DFT results

Compound & Symmetry & System & Theory & Sommerfeld constant [mJ/(mol K²)] \\
\hline
tetragonal ScFe4P2 & P42/mnm & - & PBEsol+DMFT & 37.828 \\
V2Sn3Se10 & P-3m1 & at 2 GPa & PBEsol+DMFT & 83.12 \\
tetragonal Rh4CoAl5 & P4/mmm & - & PBEsol+DMFT & 7.81 \\
orthorhombic Co6ZnCd2Si3 & Cmmm & - & PBEsol+DMFT & 23.51 \\
(10-10)-oriented trigonal Ni2Zn2Ge surface & P-3m1 & 6.8 Å film & PBEsol+DMFT & 8.375 \\
B2 ruthenium monoaluminide (RuAl) & - & - & PBEsol+DMFT & 4.540 \\
orthorhombic WRh & Amm2 & on the lattice of CrRh & PBEsol+DMFT & 4.364 \\
tetragonal Fe5PbAl4 & P4/mmm & - & PBEsol+DMFT & 88.14 \\
orthorhombic Ta3W6NbMo2 & Immm & - & PBEsol+DMFT & 14.10 \\
tetragonal LiBaNb2O6 & P4/mmm & - & PBEsol+DMFT & 6.11 \\
TaRu3 & P63/mmc & - & PBEsol+DMFT & 14.288 \\
Fe2CoNiGe8 & Immm & -1.6% biaxial strain in the (010) plane & PBEsol+DMFT & 22.24 \\
cubic NbCo2Pt & Fm-3m & - & PBEsol+DMFT & 41.28 \\
orthorhombic LaMnRuP2 & F222 & - & PBEsol+DMFT & 8.740 \\
(110)-oriented cubic VWMoRu surface & F-43m & 4.3 Å film & PBEsol+DMFT & 10.800 \\
CoAl3 & P63/mmc & (0001) surface, 7.5 Å film & PBEsol+DMFT & 5.232 \\
monoclinic TiSnPtTe6 & Cm & -3.6% biaxial strain in the (010) plane & PBEsol+DMFT & 1.917 \\
YCoSi2 & Cmcm & - & PBEsol+DMFT & 5.144 \\
tetragonal Co3Pt4Ni & I4/mmm & - & PBEsol+DMFT & 170.16 \\
Pt2NiAg & R-3m & - & PBEsol+DMFT & 30.032 \\
hexagonal SrNiS3 & P63/mmc & - & PBEsol+DMFT & 3.945 \\
Sc6Co3InGa2 & Cmmm & - & PBEsol+DMFT & 31.90 \\
Ti2CoAl & R3m & (11-20) surface, 5.7 Å film & PBEsol+DMFT & 18.708 \\
rhombohedral Ca2Ni6SnC & R-3m & +2.4% biaxial strain in the (0001) plane & PBEsol+DMFT & 20.47 \\
ZrMoS2Te2 & P3m1 & - & PBEsol+DMFT & 5.928 \\
tetragonal VAu & P4/nmm & - & PBEsol+DMFT & 16.790 \\
(110)-oriented cubic CoCuAl2 surface & Fm-3m & 4.1 Å film & PBEsol+DMFT & 12.776 \\
monoclinic FeTi2Si2 & C2/m & -3% biaxial strain in the (001) plane & PBEsol+DMFT & 6.895 \\
tetragonal Ta5Fe & P4/mmm & -1.2% biaxial strain in the (100) plane & PBEsol+DMFT & 15.336 \\
B2 TiCo & - & - & PBEsol+DMFT & 10.732 \\
VPt8 & - & film with its surfaces parallel to the (110) planes, about 12 Å thick, with Pd for the outermost Pt & PBEsol+DMFT & 24.336 \\
tetragonal CoNi5Al & I4mm & - & PBEsol+DMFT & 111.09 \\